crystal & space group & system & measured & functional & calculated band-gap energy [eV] \\
\hline
C$_{11}$H$_{12}$N$_2$O$_2$ & P-1, No. 2 & - & - & r2SCAN+rVV10 & 3.12 \\
claudetite (arsenic trioxide) & P2$_1$/c, No. 14 & geometry optimized at the r²SCAN+rVV10 level & band gap = 4.0 eV (monoclinic) & an optimally tuned hybrid with spin-orbit coupling & 5.81 \\
Ni(UO2)2(PO4)2·12H2O & P-1 & - & - & hybrid DFT (HSE06) & 4.23 \\
Ni2In-type CoGeMn & - & biaxially strained by +0.8% in the (10-10) plane & - & AM05 & 0.00 \\
LiInThBr6 & P-31c & - & - & hybrid DFT (HSE06) & 3.55 \\
SrPtPb & P63/mmc & - & - & SCAN+rVV10 & 0.00 \\
Tl3Sc2CrS6 & C2/m & - & - & hybrid DFT (HSE06) & 1.04 \\
S$_4$Se$_6$Zr$_5$ & P3m1, No. 156 & - & - & HSE06+D3(BJ) & 1.03 \\
H$_2$KO$_6$RbS$_2$ & P1, No. 1 & 1:1 superlattice & - & hybrid DFT (HSE06) & 6.43 \\
spinel CdCr2S4 & Fd-3m & - & optical gap = 1.6 eV (spinel, 298 K) & hybrid DFT (HSE06) & 1.98 \\
BaSiBi2 & Cmcm & - & - & hybrid DFT (HSE06) & 0.00 \\
Hg$_2$MgPbS$_4$ & I-4, No. 82 & - & - & DFT (r2SCAN) & 1.52 \\
TiAlB4 & Immm & - & - & DFT (r2SCAN) & 0.00 \\
Br$_2$CdI$_2$Pb & C2/m, No. 12 & [010]–[001] shear strain: +1.12% & - & evGW0@r2SCAN & 4.17 \\
SiTe$_2$Y$_3$ & C2/c, No. 15 & - & - & hybrid DFT (HSE06) & 0.00 \\
Mg$_2$PuSb$_2$ & P-3m1, No. 164 & - & - & r2SCAN+rVV10 & 0.00 \\